At the r2SCAN+rVV10 level, the Au (111)/ZrO2 (001) (baddeleyite type) interface (remark: this method failed a lab check: a work of adhesion's change between two substrates) shows a contact angle of 109 degrees.